Computed values

With r2SCAN meta-GGA, we obtain for FeGa2AlN4 (P21) a conventional cell volume (16 atoms) of 178.9 Å³.
Calculations on La2NiAl8 (P4/mmm) with DFT (PBE) yield a unit-cell volume of 219.7 Å³ and a number of atoms in the cell of 11.
Calculations on HfTiNbN3 (I4mm) with DFT (PBEsol) yield a unit-cell volume (12 atoms) of 126.2 Å³ and a volume per atom of 10.51 Å³.
With r2SCAN+rVV10, we obtain for La2SbO5 (Pnma) a unit cell volume (64 atoms) of 975.4 Å³.
With r2SCAN+SOC, we obtain for FrZnAs (P-6m2) a unit cell volume (Z = 1) of 94.98 Å³.
Calculations on C12H4F4Cl2O2 (P-1) with r2SCAN+D3(BJ) yield a unit cell volume of 296.4 Å³ and a number of atoms in the cell of 24.
With r2SCAN+U, we obtain for MnAlCl5 (C2/c) a conventional cell volume of 759.9 Å³ and a number of atoms in the cell of 28.
Calculations on HAsOBr2 (P-1) with r2SCAN+D4 yield a conventional cell volume of 238.2 Å³, a number of atoms in the cell of 10 and a volume per atom of 23.82 Å³.